PBEsol+DMFT gives tetragonal RhAl₅ (space group P4/mmm) a γ of 4.932 mJ/(mol K²).
PBEsol+DMFT predicts that the (100) surface of TiWO3 (space group C2/m) (10.4 Å film) has a γ of 6.150 mJ/(mol K²).
r2SCAN+rVV10 gives CdBi2 (space group I4/mmm) a formation energy relative to the convex hull of 166 meV per atom, an atomisation energy per atom of 1.97 eV atom⁻¹, a D(E_F) of 0.44 per eV per atom, a band value of the electronic specific heat coefficient of 3.12 mJ/(mol K²), a mass per unit volume of 9.41 g/cm3 and a formation energy per atom including spin-orbit coupling of 0.191 eV atom⁻¹.
r2SCAN+rVV10 predicts that monoclinic FeNbS₅ (space group P2₁/m) has a heat capacity C_v at 50 K of 28.7 J/(mol K), a heat capacity C_v at 100 K of 79.1 J/(mol K), a heat capacity C_v at 200 K of 135.1 J/(mol K), a heat capacity C_v at 298 K of 154.0 J/(mol K), a heat capacity C_v at 600 K of 169.4 J/(mol K) and a heat capacity C_v at 1000 K of 172.9 J/(mol K).
r²SCAN gives CoCu7 (space group Fm-3m) a formation energy relative to the convex hull of 66 meV per atom, an atomisation energy per atom of 3.93 eV atom⁻¹, a D(E_F) of 0.31 per eV per atom, a band value of the electronic specific heat coefficient of 5.92 mJ/(mol K²) and a mass per unit volume of 9.09 g/cm3.
r2SCAN, harmonic gives Zr2GaN (space group P63/mmc) (element: Ga) a high-to-low edge ratio of the lowest-lying vibrational band gap at the r2SCAN level (1 if no gap opens) of 1.66, a zero-point energy (ZPE) calculated with r2SCAN of 46.4 meV per atom, a harmonic vibrational entropy at 298 K from r2SCAN of 106.8 J/(mol K), a centroid of the Ga-projected phonon DOS calculated with r2SCAN of 130 1/cm, a r²SCAN average force constant of gallium of 85 N/m and an RMS displacement of Ga along one axis at 0 K (r2SCAN) of 0.0477 Å.
r²SCAN gives monoclinic Y₂Zn₂Ga (space group C2/m) a formation energy relative to the convex hull of 53 meV per atom, an atomisation energy per atom of 3.33 eV atom⁻¹, a D(E_F) of 0.69 per eV per atom, a band value of the electronic specific heat coefficient of 8.10 mJ/(mol K²) and a mass per unit volume of 5.89 g/cm3.
r²SCAN predicts that cubic Hf₃Au₂Al (space group Fd3̄m) has a formation energy relative to the convex hull of 95 meV per atom, an atomisation energy per atom of 5.37 eV atom⁻¹, a D(E_F) of 0.59 per eV per atom, a band value of the electronic specific heat coefficient of 8.40 mJ/(mol K²), a mass per unit volume of 13.86 g/cm3 and a formation energy per atom including spin-orbit coupling of -0.489 eV atom⁻¹.
r²SCAN predicts that tetragonal LaNi₃Ga₄ (space group P4/mmm) has a formation energy relative to the convex hull of 106 meV per atom, an atomisation energy per atom of 4.11 eV atom⁻¹, a D(E_F) of 0.58 per eV per atom, a band value of the electronic specific heat coefficient of 10.88 mJ/(mol K²) and a mass per unit volume of 7.55 g/cm3.
r²SCAN predicts that monoclinic La₂MnSi₂ (space group C2/m) has a formation energy relative to the convex hull of 9 meV per atom, an atomisation energy per atom of 4.77 eV atom⁻¹, a D(E_F) of 0.10 per eV per atom, a band value of the electronic specific heat coefficient of 1.15 mJ/(mol K²) and a mass per unit volume of 5.41 g/cm3.
In experiments on CaZrO3 (Pnma), the heat capacity is 23.88 cal/(mol K) (298 K). r2SCAN, harmonic, at constant volume predicts that orthorhombic CaZrO3 (space group Pnma) has a harmonic heat capacity at 298 K by r2SCAN of 100.0 J/(mol K).
a learned potential, harmonic, at constant volume, on a structure that the potential relaxed and DFT didn't predicts that hexagonal Sc₂Si₃O₉ (space group P6₃/mcm) has a harmonic heat capacity at 298 K by a learned potential of 223 J/(mol K).
r²SCAN predicts that tetragonal MgAg₅Al₂ (space group I4/mmm) has a formation energy relative to the convex hull of 34 meV per atom, an atomisation energy per atom of 2.98 eV atom⁻¹, a D(E_F) of 0.21 per eV per atom, a band value of the electronic specific heat coefficient of 4.08 mJ/(mol K²) and a mass per unit volume of 7.65 g/cm3.
r2SCAN+U predicts that monoclinic Ca₂CrNbO₆ (space group P2₁/c) has a S_vib at 50 K of 6 J/(mol K), a S_vib at 100 K of 35 J/(mol K), a S_vib at 200 K of 111 J/(mol K), a S_vib at 298 K of 180 J/(mol K), a S_vib at 600 K of 331 J/(mol K) and a S_vib at 1000 K of 453 J/(mol K).
PET-OMat, harmonic, on a structure that the potential relaxed and DFT didn't gives monoclinic In₂IrO₅ (space group C2/m) an upper-to-lower edge frequency ratio of the lowest phonon band gap (machine-learning potential, 1 if no gap) of 1, a ZPE (MLIP) of 63.1 meV per atom and a S_vib (298 K, MLIP) of 172.0 J/(mol K).
r²SCAN gives tetragonal La₂Ni₄Ga₃Ge (space group P4̄m2) a formation energy relative to the convex hull of 24 meV per atom, an atomisation energy per atom of 4.48 eV atom⁻¹, a D(E_F) of 0.66 per eV per atom, a band value of the electronic specific heat coefficient of 15.5 mJ/(mol K²) and a mass per unit volume of 7.63 g/cm3.
r²SCAN gives tetragonal Sr₂MnPt₇P₃ (space group I4̄m2) a formation energy relative to the convex hull of 0.0 meV per atom, an atomisation energy per atom of 5.29 eV atom⁻¹, a D(E_F) of 0.34 per eV per atom, a band value of the electronic specific heat coefficient of 10.5 mJ/(mol K²), a mass per unit volume of 12.36 g/cm3 and a formation energy per atom including spin-orbit coupling of -0.895 eV atom⁻¹.
r²SCAN gives orthorhombic Ti₂NiIr (space group Fmmm) a formation energy relative to the convex hull of 48 meV per atom, an atomisation energy per atom of 5.95 eV atom⁻¹, a D(E_F) of 0.93 per eV per atom, a band value of the electronic specific heat coefficient of 8.72 mJ/(mol K²), a mass per unit volume of 10.06 g/cm3 and a formation energy per atom including spin-orbit coupling of -0.662 eV atom⁻¹.
PBEsol+DMFT gives the (001) surface of tetragonal CaCo₄Sn₆ (space group I4̄2m) (4.6 Å film) a γ of 62.69 mJ/(mol K²).
r²SCAN predicts that Ti2TaVC4 (space group P2/m) has a formation energy relative to the convex hull of 48 meV per atom, an atomisation energy per atom of 7.37 eV atom⁻¹, a D(E_F) of 0.36 per eV per atom, a band value of the electronic specific heat coefficient of 6.72 mJ/(mol K²), a mass per unit volume of 7.72 g/cm3 and a formation energy per atom including spin-orbit coupling of -0.815 eV atom⁻¹.
r²SCAN gives crystalline CuSn a relative volume of formation of -4.72 %, a formation energy of -10.00 kJ/mol, an energy with respect to the most stable combination of other phases of -3.2 kJ/mol, an E-modulus of 108 GPa, an incompressibility of 89 GPa and a shear modulus of elasticity of 42 GPa.
r²SCAN gives Ta6Cr5Mn (space group Immm) a formation energy relative to the convex hull of 74 meV per atom, an atomisation energy per atom of 5.65 eV atom⁻¹, a D(E_F) of 0.74 per eV per atom, a band value of the electronic specific heat coefficient of 21.0 mJ/(mol K²), a mass per unit volume of 13.15 g/cm3 and a formation energy per atom including spin-orbit coupling of 0.036 eV atom⁻¹.
r²SCAN gives Mg4Bi (space group I4/m) a formation energy relative to the convex hull of 104 meV per atom, an atomisation energy per atom of 1.88 eV atom⁻¹, a D(E_F) of 0.33 per eV per atom, a band value of the electronic specific heat coefficient of 3.85 mJ/(mol K²), a mass per unit volume of 4.25 g/cm3 and a formation energy per atom including spin-orbit coupling of -0.039 eV atom⁻¹.
r2SCAN+U predicts that La3Mn4CmO12 (space group Pm) has a formation energy relative to the convex hull of 6 meV per atom, a D(E_F) of 0.10 per eV per atom, a band value of the electronic specific heat coefficient of 0.29 ×10⁻⁴ k_B/K per atom, a mass per unit volume of 7.35 g/cm3, a net magnetic moment of 9 μB per formula unit and a formation energy per atom including spin-orbit coupling of -2.970 eV atom⁻¹.